Simulation summary

formula & space group & theory & remark & result \\
\hline
titanium monotelluride & Pnma & DFT (r2SCAN) & - & cell volume (Z = 4) 172.6 Å³ \\
CaAgBiO₄ (calcium silver bismuth oxide) & I4̄ & B1WC & doubtful: it relaxed to a cell whose proportions differ from the given one's by over 8% & cell volume (Z = 2) 283.5 Å³; volume per atom 20.25 Å³ \\
MgPbSn intermetallic & Fmmm & MACE-MPA-0 (machine-learned potential) & - & cell volume (Z = 8) 645.2 Å³ \\
Al₄NP₂As & P4̄m2 & LAK & - & cell volume 145.5 Å³; number of formula units Z 1 \\